DFT results

| compound | space group | functional | V/N [Å3/atom] |
|---|---|---|---|
| Mg3ZnO2S2 | C2 | HSE | 16.1 |
| Sr2Ag3Zn4In | P-4m2 | r²SCAN | 22.2 |